Simulation summary

C8H8AgF3N4O3S in P-1 was studied in r²SCAN+rVV10, where its mean Bader basin volume (F) equals 14.5 Å³.